Ir3 O12 Rb2 Ti1 (space group R-3m) by r²SCAN => net magnetic moment 0.00 μB per formula unit
Bi1 O4 Ru1 (space group C2/c) by r2SCAN+rVV10 => net magnetic moment 0.00 μB per formula unit
Be2 S3 Zn1 (space group I-4m2) by HSE => net magnetic moment 0.00 μB per formula unit
Li6YAlO6 (space group R3) by r²SCAN => net magnetic moment 0.00 μB per formula unit